DFT results

Na$_{2}$RhTeO$_{6}$ (R3)
functional: DFT-r2SCAN
conventional cell volume (hexagonal axes, 30 atoms): 375.6 Å³